Simulation summary

| Formula | Symmetry | Theory | Unit-cell volume [Å³] | Number of formula units Z |
|---|---|---|---|---|
| tetragonal Cs3Ag2Cl3Br2 | #139 | hybrid DFT (HSE06) | 759.0 | 2 |